PET-OMAD-S (machine-learned potential) predicts that Al2Ga [C2/m] has a cell volume V (Z = 4) of 197.5 Å³.

r²SCAN+rVV10 predicts that CoRhAl2 [Fm-3m] has a unit-cell volume (16 atoms) of 197.9 Å³.

GGA-PBE gives NbTa2C3 [Immm] a volume of the conventional unit cell (Z = 2) of 134.8 Å³ and a volume per atom of 11.23 Å³.

r²SCAN+D3(BJ) predicts that SnHf2SSe5 [P3m1] has a cell volume V (Z = 1) of 225.4 Å³.

GGA-PBE gives SnTi3CGe3 [Cm] a volume of the conventional unit cell (Z = 2) of 271.0 Å³.

WC gives WMoO6 [Amm2] a unit cell volume of 224.8 Å³ and a number of atoms in the cell of 16.

PET-OMat-S (machine-learned potential) gives InNaLi2Cl6 [R3] a conventional cell volume (hexagonal axes) of 686.5 Å³ and a number of formula units Z of 3.

GFN1-xTB (tight binding) predicts that Ge5Si [P3m1] has a volume of the conventional unit cell (Z = 1) of 143.6 Å³.

r²SCAN+D3 gives Be6CH4Cl12 [I-43m] a unit cell volume of 906.7 Å³, a number of atoms in the cell of 46 and a volume per atom of 19.71 Å³.

r²SCAN gives SnPbNa2F6 [R3] a volume of the conventional unit cell (hexagonal axes, 30 atoms) of 475.8 Å³ and a volume per atom of 15.86 Å³.

GGA-PBEsol predicts that RuPt3 [Pm-3m] has a volume of the conventional unit cell (4 atoms) of 58.31 Å³.

PET-MAD-S 1.6 (machine-learned potential) gives FrNa2Li2CuP2 [C2/m] a unit-cell volume (16 atoms) of 414.6 Å³ and a volume per atom of 25.91 Å³.

EAM (force field) predicts that bcc titanium has a conventional cell volume of 35.67 Å³, a number of atoms in the cell of 2 and a volume per atom of 17.84 Å³.

r²SCAN+rVV10 gives Al3Tc2 [P-3m1] a unit cell volume of 81.90 Å³, a number of formula units Z of 1 and a volume per atom of 16.38 Å³.

r²SCAN gives Na3InCl6 [R-3] a cell volume V (hexagonal axes) of 755.1 Å³ and a number of atoms in the cell of 30.

GGA-PBEsol predicts that TiY2CaP4 [P2/m] has a cell volume V (8 atoms) of 161.7 Å³.

r²SCAN+rVV10 gives WNa4O5 [P-1] a unit cell volume (20 atoms) of 233.8 Å³ and a volume per atom of 11.69 Å³.

r²SCAN gives Cd3ZnSe4 [R-3m] a unit cell volume (hexagonal axes) of 525.8 Å³, a number of formula units Z of 3 and a volume per atom of 21.91 Å³.

HSE predicts that Rh2LaP2 [I4/mmm] has a volume of the conventional unit cell of 174.2 Å³ and a number of formula units Z of 2.

GGA-PBEsol predicts that NbVW2 [P4/mmm] has a unit cell volume of 61.36 Å³ and a number of atoms in the cell of 4.

r²SCAN+D3(BJ) gives In2Zn2S5 [R3m] a unit cell volume (hexagonal axes) of 587.0 Å³ and a number of formula units Z of 3.

GGA-PBE predicts that Re3As7 [Im-3m] has a cell volume (40 atoms) of 693.2 Å³.

HSE predicts that Mg2CdZn2Se5 [I-4m2] has a cell volume V of 511.0 Å³ and a number of atoms in the cell of 20.

GGA-PBEsol predicts that wurtzite AlAs [P63mc] has a volume of the unit cell of 91.66 Å³ and a number of formula units Z of 2.

PET-OMat-S+D3(BJ) (machine-learned potential) gives sodium diselenide (NaSe) [P-1] a unit-cell volume of 104.9 Å³ and a number of atoms in the cell of 4.

r²SCAN gives NpNa2F8 [I4/mmm] a volume of the unit cell of 314.6 Å³ and a number of atoms in the cell of 22.

GGA-PBEsol gives Bi2CdK4 [R-3m] a unit cell volume (hexagonal axes) of 960.9 Å³ and a number of formula units Z of 3.

MACE-MPA-0 (machine-learned potential) gives NiFeS4 [P2/m] a unit-cell volume (6 atoms) of 84.12 Å³.

GGA-PBEsol gives NaCl-type yttrium monoselenide a unit cell volume (Z = 4) of 184.3 Å³ and a volume per atom of 23.03 Å³.

r²SCAN predicts that Ga2CuMg6 [P-62m] has a volume of the conventional unit cell (Z = 1) of 170.3 Å³.

r²SCAN+rVV10 gives Ho2YbSe4 [Pnma] a unit cell volume (Z = 4) of 717.6 Å³.

GGA-PBE predicts that IrCu [P4/mmm] has a unit cell volume of 26.88 Å³ and a number of formula units Z of 1.